At the r²SCAN+SOC level, CdPbBi₂ in I4̄2d, #122 shows a unit cell volume (16 atoms) of 647.3 Å³.
According to PBE+U, LiCdCoF6 in C2/c has a conventional cell volume of 449.3 Å³, a number of formula units Z of 4 and a volume per atom of 12.48 Å³.
According to MACE-MPA-0 (machine-learned potential), BaPtGa in P4/nmm has a cell volume V of 173.3 Å³ and a number of formula units Z of 2.
According to DFT (r2SCAN), BaMgSn₂Se₆ in C2/m, #12 has a conventional cell volume of 1152 Å³ and a number of atoms in the cell of 40.
At the hybrid DFT (HSE06) level, HfPt₅Al₄ in P4/mmm, #123 shows a volume of the conventional unit cell (Z = 1) of 151.1 Å³ and a volume per atom of 15.11 Å³.
At the DFT (r2SCAN) level, L12 Pd₃Sn shows a volume of the conventional unit cell of 64.37 Å³ and a number of formula units Z of 1.
According to SevenNet-0 (machine-learned potential), CaAl₂HfO₆ in Imm2, #44 has a unit-cell volume of 203.2 Å³ and a number of atoms in the cell of 20.
At the PET-OMat-S (machine-learned potential) level, Cd₄TeS₃ in P4̄3m, #215 shows a cell volume V of 228.2 Å³ and a number of formula units Z of 1.
At the PET-OMat-S (machine-learned potential) level, Ba₂Mg₆Si₂Ge in Ima2, #46 shows a unit cell volume of 1155 Å³ and a number of atoms in the cell of 44.
At the DFT (LDA) level, 2H-metallic silver shows a unit cell volume of 32.06 Å³ and a number of atoms in the cell of 2.
According to Stillinger-Weber (force field), Zn₄SSeTe₂ in P4̄2m, #111 has a unit cell volume (8 atoms) of 199.4 Å³.
At the DFT (r2SCAN) level, Ca6Mg7Pt16 in Fm-3m shows a unit cell volume (116 atoms) of 2126 Å³.
According to MACE-MPA-0 (machine-learned potential), potassium bromide in Pm3̄m, #221 has a cell volume V (Z = 1) of 66.45 Å³ and a volume per atom of 33.22 Å³.
At the r²SCAN+rVV10 level, SiSCl in P1̄, #2 shows a volume of the unit cell (Z = 2) of 157.1 Å³.
At the PET-OMAD-S+D3(BJ) (machine-learned potential) level, GeSiC2 in R3m shows a conventional cell volume (hexagonal axes) of 177.9 Å³ and a number of formula units Z of 3.
At the DFT-PBE level, LaFeRhGe₄ in Pnma, #62 shows a conventional cell volume (28 atoms) of 497.0 Å³.
According to MACE-MPA-0 (machine-learned potential), W₂CoPt₂Ni in P4mm, #99 has a volume of the conventional unit cell of 84.99 Å³, a number of formula units Z of 1 and a volume per atom of 14.16 Å³.
At the DFT-PBEsol level, Lu₂Au₂Sn in P4₂/mnm, #136 shows a unit cell volume of 429.9 Å³ and a number of formula units Z of 4.
At the DFT (LDA) level, IrCu₂Al in F4̄3m, #216 shows a unit cell volume of 197.8 Å³ and a number of formula units Z of 4.
At the hybrid DFT (HSE06) level, SrSiN₂ in I4̄2d, #122 shows a cell volume (16 atoms) of 209.3 Å³ and a volume per atom of 13.08 Å³.
At the PBEsol+D3(BJ) level, Cs₂Ca₂PAs in P4mm, #99 shows a volume of the conventional unit cell of 195.1 Å³ and a number of formula units Z of 1.
According to Stillinger-Weber (force field), ZnHgSe₂ in Cm, #8 has a unit cell volume (16 atoms) of 404.9 Å³ and a volume per atom of 25.31 Å³.
According to r²SCAN+U+rVV10, MnTeBr₆ in R3, #146 has a cell volume (hexagonal axes) of 742.1 Å³, a number of formula units Z of 3 and a volume per atom of 30.92 Å³.
At the DFT (r2SCAN) level, α-cristobalite-like carbon dioxide in P4₁2₁2, #92 shows a cell volume V of 90.47 Å³ and a number of formula units Z of 4.